{"compound": "Cd3(AsO4)2", "space_group": "P21/c", "system": "O vacancy, site 4e at 0.12 0.56 0.11", "method": "r²SCAN with HSE06 band edges", "remark": "further charges may be stable", "ZPL energy for electron capture by the +1 charge state [eV]": 1.83, "relaxation energy E_rel (electron capture, initial charge +1) [eV]": 1.19, "⟨ħω⟩ (e⁻ capture, initial q = +1) [meV]": 41, "lower limit of the Huang-Rhys parameter for electron capture at q = +1": 28.7, "configuration-coordinate crossing-point barrier for electron capture by the +1 charge state [eV]": 0.09, "PL band maximum ħω_max for radiative capture of a CBM electron in charge state +1 [eV]": 0.64}
{"compound": "α-NdB3O6", "system": "Mg replacing Nd (MgNd)", "method": "r²SCAN with HSE06 band edges", "remark": "further charges may be stable", "ZPL energy for electron capture by the 0 charge state [eV]": 5.67, "relaxation energy E_rel (electron capture, initial charge 0) [eV]": 1.32, "⟨ħω⟩ (e⁻ capture, initial q = 0) [meV]": 98, "configuration-coordinate crossing-point barrier for electron capture by the 0 charge state [eV]": 3.59, "PL band maximum ħω_max for radiative capture of a CBM electron in charge state 0 [eV]": 4.35, "PL FWHM (300 K, electron capture, initial charge 0) [eV]": 0.87}
{"compound": "orthorhombic La2TiO5", "system": "Ti self-interstitial (Ti_i)", "method": "r²SCAN with HSE06 band edges", "remark": "further charges may be stable", "zero-phonon line energy E_ZPL for capture of a hole by the defect with charge +3 [eV]": 3.01, "lattice relaxation energy for hole capture by the +3 charge state [eV]": 1.12, "⟨ħω⟩ (h⁺ capture, initial q = +3) [meV]": 67, "lower bound on the Huang–Rhys factor S for hole capture in charge state +3": 16.7, "emission maximum assuming radiative hole capture by a center of charge +3 [eV]": 1.89}
{"compound": "delafossite AgScO2", "space_group": "R-3m", "system": "Mn on Sc's site", "method": "r²SCAN with HSE06 band edges", "ZPL energy for electron capture by the +1 charge state [eV]": 1.77}
{"compound": "Li8PbO6", "space_group": "No. 148", "system": "O-site vacancy (VO)", "method": "r²SCAN with HSE06 band edges", "remark": "further charges may be stable", "ZPL energy for electron capture by the +2 charge state [eV]": 2.07, "relaxation energy E_rel (electron capture, initial charge +2) [eV]": 1.29, "⟨ħω⟩ (e⁻ capture, initial q = +2) [meV]": 52, "lower limit of the Huang-Rhys parameter for electron capture at q = +2": 24.8, "configuration-coordinate crossing-point barrier for electron capture by the +2 charge state [eV]": 0.12, "PL band maximum ħω_max for radiative capture of a CBM electron in charge state +2 [eV]": 0.79}
{"compound": "LiBeN", "space_group": "No. 14", "system": "Li-on-Be antisite (LiBe)", "method": "r²SCAN with HSE06 band edges", "ZPL energy for electron capture by the 0 charge state [eV]": 2.64, "relaxation energy E_rel (electron capture, initial charge 0) [eV]": 0.68, "⟨ħω⟩ (e⁻ capture, initial q = 0) [meV]": 89, "lower limit of the Huang-Rhys parameter for electron capture at q = 0": 7.6, "configuration-coordinate crossing-point barrier for electron capture by the 0 charge state [eV]": 1.42, "PL band maximum ħω_max for radiative capture of a CBM electron in charge state 0 [eV]": 1.96}
{"compound": "WOBr4", "space_group": "No. 79", "system": "O-site vacancy (VO)", "method": "r²SCAN+rVV10 with HSE06 band edges", "remark": "further charges may be stable", "zero-phonon line energy E_ZPL for capture of a hole by the defect with charge +1 [eV]": 1.23, "lattice relaxation energy for hole capture by the +1 charge state [eV]": 0.15, "emission maximum assuming radiative hole capture by a center of charge +1 [eV]": 1.08, "spectral width of the emission at T = 300 K (h⁺ capture, initial q = +1) [eV]": 0.21}
{"compound": "GeSb4S7", "space_group": "No. 11", "system": "Sn replacing Sb (SnSb), 2e Wyckoff site, (x, y, z) = (0.85, 0.25, 0.45)", "method": "r²SCAN+rVV10 with HSE06 band edges", "remark": "further charges may be stable", "ZPL energy for electron capture by the 0 charge state [eV]": 1.25, "relaxation energy E_rel (electron capture, initial charge 0) [eV]": 0.52, "⟨ħω⟩ (e⁻ capture, initial q = 0) [meV]": 26, "lower limit of the Huang-Rhys parameter for electron capture at q = 0": 20.0, "configuration-coordinate crossing-point barrier for electron capture by the 0 charge state [eV]": 0.25, "PL band maximum ħω_max for radiative capture of a CBM electron in charge state 0 [eV]": 0.73}
{"compound": "CdBeS2", "space_group": "No. 122", "system": "Cd-site vacancy (VCd)", "method": "r²SCAN with HSE06 band edges", "remark": "further charges may be stable", "ZPL energy for electron capture by the -1 charge state [eV]": 2.11, "relaxation energy E_rel (electron capture, initial charge -1) [eV]": 0.50, "⟨ħω⟩ (e⁻ capture, initial q = -1) [meV]": 46, "lower limit of the Huang-Rhys parameter for electron capture at q = -1": 11.0, "configuration-coordinate crossing-point barrier for electron capture by the -1 charge state [eV]": 1.29, "PL band maximum ħω_max for radiative capture of a CBM electron in charge state -1 [eV]": 1.61}
{"compound": "CsTaB2O6", "space_group": "Pmn21", "system": "N on O's site, site 2a at 0 0.48 0.74", "method": "r²SCAN with HSE06 band edges", "zero-phonon line energy E_ZPL for capture of a hole by the defect with charge -1 [eV]": 2.48, "lattice relaxation energy for hole capture by the -1 charge state [eV]": 1.35, "⟨ħω⟩ (h⁺ capture, initial q = -1) [meV]": 94, "classical barrier ΔEb for non-radiative hole capture in the -1 charge state [eV]": 0.24, "emission maximum assuming radiative hole capture by a center of charge -1 [eV]": 1.14, "spectral width of the emission at T = 300 K (h⁺ capture, initial q = -1) [eV]": 0.86}
{"compound": "CaSe2O5", "space_group": "No. 61", "system": "C replacing O (CO), on the 8c site with fractional coordinates (0.21, 0.21, 0.01)", "method": "r²SCAN with HSE06 band edges", "remark": "further charges may be stable", "ZPL energy for electron capture by the +1 charge state [eV]": 3.02, "relaxation energy E_rel (electron capture, initial charge +1) [eV]": 0.80, "⟨ħω⟩ (e⁻ capture, initial q = +1) [meV]": 94, "PL band maximum ħω_max for radiative capture of a CBM electron in charge state +1 [eV]": 2.23, "PL FWHM (300 K, electron capture, initial charge +1) [eV]": 0.66}
{"compound": "Sr3CaHf4O12", "space_group": "Pm", "system": "Fe on Hf's site, site 2c at 0.49 0.25 0.97", "method": "r²SCAN with HSE06 band edges", "ZPL energy for electron capture by the 0 charge state [eV]": 4.02, "relaxation energy E_rel (electron capture, initial charge 0) [eV]": 1.20, "⟨ħω⟩ (e⁻ capture, initial q = 0) [meV]": 75, "lower limit of the Huang-Rhys parameter for electron capture at q = 0": 16.1, "configuration-coordinate crossing-point barrier for electron capture by the 0 charge state [eV]": 1.65, "PL band maximum ħω_max for radiative capture of a CBM electron in charge state 0 [eV]": 2.82}
{"compound": "beta-Ga2O3", "system": "interstitial Fe (Fe_i)", "method": "r²SCAN with HSE06 band edges", "remark": "further charges may be stable", "ZPL energy for electron capture by the +3 charge state [eV]": 2.14, "relaxation energy E_rel (electron capture, initial charge +3) [eV]": 1.06, "⟨ħω⟩ (e⁻ capture, initial q = +3) [meV]": 63, "lower limit of the Huang-Rhys parameter for electron capture at q = +3": 16.8, "configuration-coordinate crossing-point barrier for electron capture by the +3 charge state [eV]": 0.28}
{"compound": "GeS2", "space_group": "No. 137", "system": "S-site vacancy (VS)", "method": "r²SCAN+rVV10 with HSE06 band edges", "zero-phonon line energy E_ZPL for capture of a hole by the defect with charge -1 [eV]": 1.57, "lattice relaxation energy for hole capture by the -1 charge state [eV]": 0.32, "⟨ħω⟩ (h⁺ capture, initial q = -1) [meV]": 34, "lower bound on the Huang–Rhys factor S for hole capture in charge state -1": 9.5, "classical barrier ΔEb for non-radiative hole capture in the -1 charge state [eV]": 1.22, "emission maximum assuming radiative hole capture by a center of charge -1 [eV]": 1.25}
{"compound": "BaTi2O5", "space_group": "No. 62", "system": "F replacing O (FO), on the 4c site with fractional coordinates (0.1, 0.25, 0.92)", "method": "r²SCAN with HSE06 band edges", "remark": "further charges may be stable", "zero-phonon line energy E_ZPL for capture of a hole by the defect with charge 0 [eV]": 3.83, "lattice relaxation energy for hole capture by the 0 charge state [eV]": 0.83, "⟨ħω⟩ (h⁺ capture, initial q = 0) [meV]": 85, "lower bound on the Huang–Rhys factor S for hole capture in charge state 0": 9.7, "classical barrier ΔEb for non-radiative hole capture in the 0 charge state [eV]": 2.74, "emission maximum assuming radiative hole capture by a center of charge 0 [eV]": 3.01}
{"compound": "LiTa3O8", "space_group": "C2/c", "system": "O vacancy, site 8f at 0.15 0.05 0.06", "method": "HSE", "remark": "further charges may be stable", "zero-phonon line energy E_ZPL for capture of a hole by the defect with charge +1 [eV]": 3.90, "lattice relaxation energy for hole capture by the +1 charge state [eV]": 1.42, "⟨ħω⟩ (h⁺ capture, initial q = +1) [meV]": 60, "lower bound on the Huang–Rhys factor S for hole capture in charge state +1": 23.6, "classical barrier ΔEb for non-radiative hole capture in the +1 charge state [eV]": 1.09, "emission maximum assuming radiative hole capture by a center of charge +1 [eV]": 2.49}